[GGA-PBEsol] omega-phase titanium, (0001) plane strained biaxially by -1.5%, remaining dimensions unchanged: ρ(300 K) = 42 μΩ-cm [experimental value: unstrained Ti (P63/mmc): resistivity = 41.7 μΩ cm (298 K)]
[r²SCAN] NaCa2N (P63/mmc, #194): ρ(300 K) = 8 μΩ-cm
[r²SCAN] alpha-Zr (P63/mmc): ρ(300 K) = 42 μΩ-cm [experimental value: resistivity = 42.4 μΩ cm (hcp)]
[GGA-PBEsol] HfTaVC2 (R3m): ρ(300 K) = 50 μΩ-cm
[GGA-PBEsol] AlB2-type ScB2 (P6/mmm), +0.8% biaxial strain in the (10-10) plane: ρ(300 K) = 8 μΩ-cm [experimental value: unstrained ScB2 (P6/mmm): resistivity = 55 μΩ cm]
[r²SCAN] cubic Laves phase HfW2, ε_[111] = +1%, uniaxial: ρ(300 K) = 11 μΩ-cm
[GGA-PBEsol] TiSb2 (I4/mcm), +1% biaxial strain in the (001) plane (remark: doubtful): ρ(300 K) = 49 μΩ-cm
[r²SCAN] B2 ZrRu, at 6 GPa: ρ(300 K) = 6 μΩ-cm
[GGA-PBEsol] WC-type niobium(III) nitride, (11-20) plane strained biaxially by +2%, remaining dimensions unchanged (remark: doubtful): ρ(300 K) = 37 μΩ-cm [experimental value: unstrained NbN (phase not stated): resistivity = 58 μΩ cm]
[GGA-PBEsol] A15 trimolybdenum silicide (Pm-3n, #223), using the Mo3Ge cell parameters: ρ(300 K) = 14 μΩ-cm [experimental value: unstrained Mo3Si (Pm-3n): resistivity = 21.6 μΩ cm (293 K)]
[r²SCAN] HfScN2 (P4/mmm, #123), 1/1 superlattice: ρ(300 K) = 10 μΩ-cm
[r²SCAN] ScMoB3 (Cmcm, #63): ρ(300 K) = 23 μΩ-cm
[GGA-PBEsol] LaGa2Al2 (I4/mmm, #139): ρ(300 K) = 18 μΩ-cm
[GGA-PBEsol] AlB2-type TiB2 (P6/mmm), +1% biaxial strain in the (0001) plane: ρ(300 K) = 7 μΩ-cm [experimental value: unstrained TiB2 (P6/mmm): resistivity = 6.4 μΩ cm (single crystal, 298 K)]
[GGA-PBEsol] hcp rhenium (P63/mmc, #194), biaxially strained by -1.2% in the (0001) plane: ρ(300 K) = 11 μΩ-cm [experimental value: Re (P63/mmc): resistivity = 19.8 μΩ cm (273 K, wire grown from chloride vapour, ±15%)]
[GGA-PBEsol] C54 titanium disilicide, biaxially strained by -2% in the (001) plane: ρ(300 K) = 10 μΩ-cm [experimental value: unstrained TiSi2 (Fddd): resistivity = 17 μΩ cm]